DFT results

Q: What does DFT (PBEsol) give for tetragonal Mg₂ZnO₃ (#139) ((001) biaxial strain, ε = +0.75%)?
A: The electron effective mass is 0.29 m0.

Task: estimate the DFT (r2SCAN) result for trigonal GeSi₃ (#156) ((0001) biaxial strain, ε = -0.8%) (remark: doubtful).
Answer: electron effective mass 0.27 m0

Task: estimate the DFT (PBEsol) result for monoclinic YInSi₂O₇ (#5).
Answer: electron effective mass 0.46 m0

Q: What does DFT (r2SCAN) give for trigonal MgGeN₂ (#156) ((0001) biaxial strain, ε = +3%) (remark: doubtful: the gap is so narrow that the bands may be inverted)?
A: The electron effective mass is 0.10 m0.

Task: estimate the DFT (PBEsol) result for orthorhombic MgZnSSe (#25) ((010) biaxial strain, ε = +2.4%).
Answer: electron effective mass 0.17 m0

Task: estimate the DFT (LDA) result for tetragonal GaAl₂P₂As (#119) (remark: doubtful).
Answer: electron effective mass 0.33 m0

Task: estimate the DFT (r2SCAN) result for LiZnN (F-43m).
Answer: electron effective mass 0.16 m0

Task: estimate the rSCAN result for orthorhombic GaAl₅As₆ (#25) (remark: doubtful).
Answer: electron effective mass 0.33 m0